Simulation summary

Calculations on ErSeF (Pnma, #62) with r2SCAN meta-GGA (remark: 4f levels left out) yield a computed E_g of 2.44 eV.
With DFT-LDA, we obtain for RuTi3 (Immm, #71) an E_f of -0.42 eV atom⁻¹.